DFT results

- orthorhombic HgZnS2 [No. 33]: r2SCAN compression modulus 68 GPa
- monoclinic Ba2CaTaO6 (010) [No. 12], 11.9 Å film: PBEsol surface energy σ 0.97 J/m2
- orthorhombic Ni5Al [No. 65], -4.5% uniaxial strain along [001], other dimensions held: r2SCAN (remark: without LO-TO splitting) highest Γ-point phonon frequency 380 1/cm
- Y4Sn2N [I4/mmm]: r2SCAN volume dependence of the magnetic moment, ∂ln m/∂ln V 0.14, bulk modulus B 78.2 GPa
- monoclinic La4IrPS2 [No. 10], 193Ir Mössbauer spectrum: r2SCAN+rVV10 isomer shift at Ir nuclei with respect to a metallic Ir absorber 3.81 mm/s
- tetragonal Mg6AlSn [No. 123]: r2SCAN L* 91, CIELAB a* 0.00, CIELAB b* -2, C* value in CIELAB color space 2
- hexagonal W3MoS8 [No. 187]: r2SCAN and r2SCAN+rVV10 static εr 11.0
- tetragonal Sr2HCl2F [No. 115]: r2SCAN shifted to the HSE06 gap direct absorption onset at α = 1 μm⁻¹ 5.64 eV, calculated energy difference ΔE (absorption onset minus band gap) 0.06 eV, direct absorption onset at α = 10 μm⁻¹ 6.65 eV, absorption coefficient at 589 nm from direct transitions 0.00 per μm, ideal solar cell efficiency for a 0.5 μm thick absorber with direct absorption only 0.0 %